Calculated properties

According to r2SCAN meta-GGA, Ba4PbO5 (space group I4) has a unit-cell volume of 412.7 Å³, a number of atoms in the cell of 20 and a volume per atom of 20.64 Å³.
According to r2SCAN meta-GGA, trigonal Ce1 Li2 P2 (space group No. 164) has a volume of the unit cell (Z = 1) of 99.35 Å³.
According to r2SCAN+rVV10, orthorhombic O4 Sc2 Sn1 (space group No. 62) has a cell volume (Z = 4) of 355.3 Å³.
At the DFT (PBEsol) level, orthorhombic C1 Si1 (space group No. 44) shows a volume of the unit cell (Z = 10) of 219.6 Å³.
At the DFT (PBEsol) level, tetragonal Ni1 Si2 Ta1 (space group No. 139) shows a volume of the unit cell (Z = 2) of 106.5 Å³.
At the r2SCANh level, ZnHgC4N4Se3S (space group P1) shows a volume of the conventional unit cell of 308.0 Å³ and a number of formula units Z of 1.
According to r2SCAN meta-GGA, monoclinic O6 Te1 Zn3 (space group No. 15) has a unit cell volume of 1361 Å³, a number of formula units Z of 12 and a volume per atom of 11.34 Å³.
At the r2SCAN meta-GGA level, orthorhombic Ge3 Pd2 Pt1 (space group No. 62) shows a unit cell volume of 390.0 Å³, a number of atoms in the cell of 24 and a volume per atom of 16.25 Å³.
According to DFT (PBEsol), rhombohedral Fe3 Y1 (space group No. 166) has a volume of the unit cell (hexagonal axes, 36 atoms) of 511.8 Å³.
According to r2SCAN+rVV10, InGeTe (space group R-3m) has a volume of the conventional unit cell (hexagonal axes, Z = 6) of 559.8 Å³.
At the r2SCAN+rVV10 level, trigonal Ag1 Al1 Sb2 Se5 (space group No. 156) shows a cell volume V of 212.5 Å³ and a number of atoms in the cell of 9.
At the WC level, tetragonal Cl1 H1 In1 (space group No. 139) shows a volume of the unit cell (Z = 4) of 286.2 Å³ and a volume per atom of 23.85 Å³.
According to HSE06 hybrid DFT, tetragonal F4 Fr2 Zn1 (space group No. 139) has a conventional cell volume (14 atoms) of 286.8 Å³.
At the r2SCAN meta-GGA level, AlGaO3 (space group R3c) shows a unit cell volume (hexagonal axes) of 271.2 Å³ and a number of formula units Z of 6.
According to r2SCAN+U+rVV10, RbBiCo2Cl8 (space group R-3) has a conventional cell volume (hexagonal axes, 36 atoms) of 964.4 Å³ and a volume per atom of 26.79 Å³.
According to PBE+D3(BJ), monoclinic Bi1 Sb3 Se1 Te5 (space group No. 8) has a unit cell volume (Z = 2) of 610.3 Å³.
According to rev-vdW-DF2, triclinic Mo1 Nb2 S6 Se2 W1 (space group No. 1) has a unit cell volume of 228.5 Å³, a number of formula units Z of 1 and a volume per atom of 19.04 Å³.
At the BLYP level, monoclinic Ge1 K4 P4 S12 (space group No. 15) (remark: it relaxed far from the starting structure) shows a cell volume (Z = 4) of 2887 Å³.
At the PET-OMat-S (machine-learned potential) level, hexagonal C2 Nb4 S1 Sn1 (space group No. 187) shows a unit cell volume (Z = 1) of 120.4 Å³.
At the r2SCAN+D4 level, triclinic Au1 S1 Te1 (space group No. 2) shows a unit cell volume (Z = 2) of 149.1 Å³.
At the DFT (PBEsol) level, D0a NbPt<sub>3</sub> shows a volume of the conventional unit cell (Z = 2) of 123.0 Å³.
According to r2SCAN+D3(BJ), orthorhombic SiP has a cell volume (Z = 24) of 981.9 Å³ and a volume per atom of 20.46 Å³.
According to r2SCAN meta-GGA, tetragonal K1 Mg1 Sb1 (space group No. 129) has a unit cell volume (Z = 2) of 191.6 Å³ and a volume per atom of 31.94 Å³.
At the DFT-LDA level, trigonal Mg2 S4 Sn1 (space group No. 164) shows a unit cell volume of 291.3 Å³ and a number of atoms in the cell of 14.